DFT results

| compound | space group | system | theory | remark | result |
|---|---|---|---|---|---|
| crystalline ScTiN₂ on top of a-ZrO₂, with 2 O/nm² at the interface | - | - | r2SCAN | a learned potential made the glass | vacuum work function of the separated metal slab 4.441 eV; unrelaxed W_ad 3.878 J/m2 |
| Ba₂SnO₂Te₂ | P2₁/m | - | PBEsol | - | median of the optical transition energies 4.822 eV |
| Na₂CePrS₄ | P2/m | - | r2SCAN shifted to the HSE06 gap | - | index of refraction for 589 nm light polarized perpendicular to the bc-plane 2.05; n (E ∥ b, λ = 589 nm) 2.17; index of refraction for c-polarized light (589 nm) 2.18 |
| PrBi₂O₄Cl | P4/mmm | mobile holes (h⁺) | r2SCAN + SOC | - | (S²σ/τ)_max at T = 300 K subject to abs(S) ≥ 100 μV/K 14 ×10¹⁰ W/(m K² s) |
| La2Ti2GeO9 | C2/m | - | r2SCAN | doubtful | electron band mass 2.40 m₀ |
| RbBiIF₃ | C2/m | - | HSE06 | - | computed band gap 4.00 eV |
| Sc₂FeIn (110) surface | P4/mmm | 4.5 Å thick film | r2SCAN | - | surface energy σ 1.34 J/m2 |
| monoclinic hafnium(IV) oxide | P2₁/c | pair made of an Al-for-Hf substitution and a La-for-Hf substitution | HSE06 | - | total magnetisation (charge state -2) 0 Bohr magnetons |